DFT results

Calculations on a ZnGa2Se4 (100) (I-4)/La4Ti3O12 (10-14) (R-3) junction with r2SCAN+rVV10 yield a work per unit area to separate the interface into two free surfaces of 1.11 J/m2, a closest atomic contact across the interface of 1.83 Å and an interface dipole barrier of 1.62 eV.
With HISS+SOC, we obtain for hexagonal intermetallic YLaNi4Ga2 (No. 187) a D(E) averaged from about 0.2 eV below to about 0.2 eV above EF of 0.441 states/eV per atom.
Calculations on orthorhombic intermetallic CsAuGa2 (No. 63) with r2SCAN yield a Vzz at the Cs nucleus of -12.5 ×10²¹ V/m², an EFG asymmetry parameter η at the Cs site of 0.41, a size of the Cs NMR quadrupolar coupling CQ of 1.04 MHz, a highest ν_NQR(Cs) of 0.219 MHz, a Vzz at the Ga nucleus of 8.23 ×10²¹ V/m² and an EFG asymmetry parameter η at the Ga site of 0.21.
Calculations on orthorhombic intermetallic Zr3IrAl3 (No. 63) with r2SCAN yield a R at λ = 450 nm of 45 %, a R at λ = 550 nm of 51 %, a R at λ = 633 nm of 53 % and a R at λ = 650 nm of 54 %.
With r2SCAN with HSE06 band edges, we obtain for a P substitutional on Ga in hexagonal gallium nitride (remark: further charges may be stable) a trap level Et − Ev (2+/+) of 3.09 eV, a trap depth Ec − Et (2+/+) of 0.11 eV, a trap level Et − Ev (+/0) of 3.17 eV and a trap depth Ec − Et (+/0) of 0.03 eV.
Calculations on orthorhombic intermetallic Mg4AuBi (No. 26) with r2SCAN yield a g(EF) of 0.23 per eV per atom.
With r2SCAN+rVV10, we obtain for monoclinic potassium yttrium plutonium selenide K3YPu2Se6 (No. 12) an electron effective mass mn* (density of states) of 20 m₀, an electron effective density of states (Nc) at 300 K of 2.2e+21 cm^-3, a separation between the lowest conduction band and the next one of the same spin of 0.00 eV, a DOS effective mass m*_DOS (holes) of 18 m₀, a valence-band effective DOS at 300 K of 1.9e+21 cm^-3 and an energy offset ΔE to the next same-spin valence band of 0.00 eV.
With r2SCAN, we obtain for W2CoRh (P4/mmm) an imaginary dielectric function ε2 (interband only) at 0.5 eV of 47, an imaginary dielectric function ε2 (interband only) at 0.75 eV of 33, an imaginary dielectric function ε2 (interband only) at 1 eV of 29, an imaginary dielectric function ε2 (interband only) at 1.25 eV of 36, an imaginary dielectric function ε2 (interband only) at 1.5 eV of 37 and an imaginary dielectric function ε2 (interband only) at 2 eV of 35.
With r2SCAN, we obtain for orthorhombic intermetallic Ba4AuZn3 (No. 25) a bare Drude plasma energy of 2.71 eV, a smallest principal value of unscreened ħω_p of 1.79 eV, a lowest bulk plasmon energy of 7.91 eV, a Q_LSP (−ε′/ε″) at 633 nm of 0.66, an absorptance averaged over the solar spectrum in the opaque limit of 40 % and a T_lum (film thickness 10 nm) of 43 %.
Calculations on the (1 1 0) surface of tetragonal intermetallic MgRh2Al (No. 123) (8.5 Å thick film) with r2SCAN+SOC yield a calculated band-gap energy of 0.0 eV.
With PBEsol, we obtain for rhombohedral LaC3O6H3 (No. 160) a minimum optical phonon frequency ω_min at the Γ point (imaginary modes negative) of 109.3 cm^-1, an average high-frequency dielectric constant of 3.126, a long-wavelength refractive index n∞ averaged over polarisation directions of 1.768 and a ne − no of -0.018.
With r2SCAN with spin–orbit coupling, we obtain for Li3BiMnO6 (C2) a magneto-crystalline anisotropy energy density K_MCA of 0.18 MJ/m³ and an E_MAE of 0.13 meV per magnetic atom.
Experimentally, OsSi (P213) has a formation enthalpy of -65.2 kJ/mol (298 K). With r2SCAN, we obtain for cubic osmium monosilicide (No. 221) an E_f of -0.3 eV atom⁻¹.
With N12, we obtain for trigonal Ba1 K2 Mn1 O8 V2 (No. 164) a magnetic moment per atom of 0.4 μB/atom.
With HSE06, we obtain for orthorhombic vanadium silver carbide V5AgC2 (No. 71) a D(E) averaged from about 0.2 eV below to about 0.2 eV above EF of 0.334 states/eV per atom.
Calculations on hexagonal vanadium gallium boride V3GaB8 (No. 187) with PBEsol yield a D_calc of 5.08 g/cc, an E_hull (compound itself excluded from the hull) of 74 meV/atom and an electronic DOS g(EF) of 0.34 per eV per atom.